Calculated properties

| Crystal | Space group | Case | Method | Remark | Result |
|---|---|---|---|---|---|
| MnNaKBr$_4$ | P2$_1$/m | - | r²SCAN+U+rVV10 | - | conduction-band effective mass 0.43 m0 |
| In$_5$Sb | P-62m | - | r2SCAN | - | number of electrons in occupied 5s states per In atom 1.4; indium 5s band centre (filled states only, Fermi level at zero) -4.40 eV; number of electrons in occupied 5p states per In atom 1.6; indium 5p band centre (filled states only, Fermi level at zero) -3.75 eV; number of electrons in occupied 5s states per Sb atom 1.7; antimony 5s band centre (filled states only, Fermi level at zero) -8.75 eV |
| PtY$_3$Mg$_3$Si$_2$ | P-62m | - | PBEsol | - | computed E$_{gap}$ 0.00 eV |
| InMg$_2$Si | P2$_1$/m | - | r2SCAN | - | wavelength at the reflectance minimum 690 nm; dip reflectivity R$_{dip}$ 58 % |
| AuScSi | P-62m | - | r2SCAN | - | DOS(E$_F$) (with SOC) 0.22 per eV per atom |
| CaSb$_2$S$_4$ | C2 | - | r²SCAN+rVV10 | - | distance to the convex hull 69 meV/atom; E$_{coh}$ per atom 3.74 eV per atom; theoretical density 3.86 g/cm³; E$_{form}$ (SOC) -0.862 eV per atom |
| YPSe$_4$ | P-1 | - | r²SCAN+rVV10 | - | geometric thickness of one layer (without vdW radii) 5.52 Å; interlayer d-spacing of the bulk 7.11 Å; minimum interlayer atom–atom distance 3.65 Å |
| GaIn$_2$N$_2$As | P3m1 | - | r2SCAN | - | lowest optical phonon frequency at Γ (imaginary shown as negative) 58.92 cm^-1 |
| La6IrO12 | R-3 | +1.6% uniaxial strain along [0001] | HSE06 | without LO-TO splitting | highest phonon wavenumber at q = 0 (without LO–TO splitting) 694 cm^-1 |
| Ir$_2$RhNi$_3$ | Fddd | - | r2SCAN | - | atomic volume 12.3 Å^3/atom |
| TiFeO$_3$ | Cc | - | r²SCAN+U | - | maximum altermagnetic spin splitting 0.07 eV; avg. altermagnetic splitting ΔE$_{avg}$ 0.019 eV; energy by which the lowest altermagnetic ordering is favored over its best non-AM competitor 1.3 meV per magnetic atom |
| Tb7RhI12 | R-3 | I vacancy, site 18f at 0.02 0.59 0.16 | DD-RSH-CAM | 4f levels left out | (+/0) thermodynamic transition level above the valence band edge 0.23 eV; (+/0) thermodynamic transition level below the conduction band edge 0.22 eV |
| YHfP2 | R-3m | - | r2SCAN | - | DOS(E$_F$) (with SOC) 0.35 per eV per atom; cohesive energy including spin-orbit coupling 5.86 eV per atom |
| Np$_2$MgCs$_2$Se$_6$ | C2/m | - | HSE06 | - | computed smallest direct gap 2.38 eV |
| Pd2Pt2Cu5Au11 | P4/mmm | - | r2SCAN | - | enthalpy of formation -0.09 eV per atom |
| MoS2Br12 | C2/m | - | r²SCAN+U+rVV10 | - | magnetic moment 0.00 μB/atom |